PBE+U gives O3-sodium chromium oxide (space group R3̄m, #166) a unit cell volume (hexagonal axes, 12 atoms) of 128.9 Å³.
r2SCAN+rVV10 predicts that Si2H2Cl4 (space group P21/c) has a unit cell volume (16 atoms) of 361.5 Å³ and a volume per atom of 22.59 Å³.
PET-OMat-S (machine-learned potential) gives TiMn₂B₄ (space group Immm, #71) a volume of the conventional unit cell of 118.5 Å³ and a number of formula units Z of 2.
DFT-r2SCAN predicts that Nb₃Re (space group Fm3̄m, #225) has a volume of the unit cell of 270.6 Å³ and a number of formula units Z of 4.
DFT-r2SCAN gives Y₃CuAl₃Si₂ (space group P6̄2m, #189) a unit-cell volume of 172.2 Å³ and a number of atoms in the cell of 9.
DFT (LDA) gives Sn₅SiC₆ (space group P31m, #157) a volume of the conventional unit cell of 177.2 Å³, a number of atoms in the cell of 12 and a volume per atom of 14.77 Å³.
r2SCAN+SOC predicts that YAgTeSe (space group Cmm2, #35) has a unit cell volume (Z = 4) of 433.7 Å³ and a volume per atom of 27.11 Å³.
DFT-PBEsol predicts that Cu₃Sn (space group I4/mmm, #139) has a cell volume V of 110.3 Å³, a number of formula units Z of 2 and a volume per atom of 13.78 Å³.
PET-OMATPES (a learned potential that was trained on r2SCAN), at its own relaxed structure and not DFT's gives Fe2P-type Pt2Ge (space group P-62m) a volume of the conventional unit cell (9 atoms) of 139.8 Å³ and a volume per atom of 15.53 Å³.
SevenNet-l3i5 (machine-learned potential) gives Ga₂PAs (space group P3m1, #156) a conventional cell volume (4 atoms) of 88.60 Å³.
DFT-r2SCAN gives Rb₂KHg₂F₇ (space group I4/mmm, #139) a conventional cell volume (24 atoms) of 467.5 Å³ and a volume per atom of 19.48 Å³.
DFT-PBEsol gives Cs₂AuGaH₆ (space group Cm, #8) a unit cell volume of 373.7 Å³ and a number of atoms in the cell of 20.
DFT-PBEsol gives VCoFe (space group P4/nmm) a unit-cell volume (Z = 2) of 67.28 Å³.
rev-vdW-DF2 gives Ge₄SSe₃ (space group P2₁, #4) a conventional cell volume of 364.9 Å³ and a number of formula units Z of 2.
DFT-PBE gives KO₃Cl phase II a volume of the unit cell (hexagonal axes, 15 atoms) of 270.3 Å³.
r2SCAN+rVV10 gives BeZnSi₂P₄ (space group I4̄, #82) a cell volume (Z = 2) of 282.7 Å³ and a volume per atom of 17.67 Å³.